Simulation summary

Crystal, Symmetry, Case, Functional, Remark, Theoretical band gap [eV], measured
BaCuInSe₃, Cmcm, -, HSE06, -, 0.81, -
simple cubic arsenic, -, -, GGA-PBE, -, 0.00, As (amorphous): band gap = 1.18 eV (300 K)
fcc ruthenium monohydride, -, -, GGA-PBE, -, 0.00, -
zinc-blende beryllium sulfide, F4̄3m, -, GW (G0W0 from PBEsol), -, 4.44, band gap = 5.5 eV
ordered Na₀.₇₅Li₂.₂₅As, Pm3̄m, -, r²SCAN, -, 1.36, -
Na5PrW4O16, P2/m, -, HSE06, 4f levels left out, 6.09, -
ordered Ga₀.₅Al₀.₅N, R3m, +0.5% uniaxial strain along [1-100], HSE06@PBE, -, 3.97, -
B₄N₃P, Cm, -1.5% biaxial strain in the (001) plane, HSE06@PBE, -, 1.81, -
Rb2Sn(OH)6, R-3, -, HSE06, -, 5.70, -
tetragonal PbTiO3, P4mm, -, HSE06, -, 3.06, -
potassium hexafluoroplatinate(IV), P3̄m1, -, an optimally tuned hybrid with spin-orbit coupling, -, 7.57, -
K₃CuCr₂O₈, P3̄m1, -, GGA-PBE, -, 1.10, -